[r²SCAN+rVV10] Bi2WY6 in P-62m: g(EF) = 0.49 per eV per atom